Simulation summary

r²SCAN gives Ti5Rh6Au (Immm) an interband imaginary permittivity ε″ at 0.5 eV of 51, an interband imaginary permittivity ε″ at 0.75 eV of 39, an interband imaginary permittivity ε″ at 1 eV of 35, an interband imaginary permittivity ε″ at 1.25 eV of 32, an interband imaginary permittivity ε″ at 1.5 eV of 28 and an interband imaginary permittivity ε″ at 2 eV of 23.

r²SCAN gives AgO (P4_2/mmc) an interband imaginary permittivity ε″ at 0.5 eV of 16, an interband imaginary permittivity ε″ at 0.75 eV of 36, an interband imaginary permittivity ε″ at 1 eV of 10, an interband imaginary permittivity ε″ at 1.25 eV of 2.3, an interband imaginary permittivity ε″ at 1.5 eV of 0.74 and an interband imaginary permittivity ε″ at 2 eV of 0.47.

r²SCAN predicts that CoIr3 (P6_3/mmc) has an interband imaginary permittivity ε″ at 3 eV of 22 and an interband imaginary permittivity ε″ at 5 eV of 8.0.

r²SCAN gives Sc2Pd2In (P4/mbm) an interband imaginary permittivity ε″ at 0.5 eV of 107, an interband imaginary permittivity ε″ at 0.75 eV of 56, an interband imaginary permittivity ε″ at 1 eV of 36, an interband imaginary permittivity ε″ at 1.25 eV of 29, an interband imaginary permittivity ε″ at 1.5 eV of 24 and an interband imaginary permittivity ε″ at 2 eV of 15.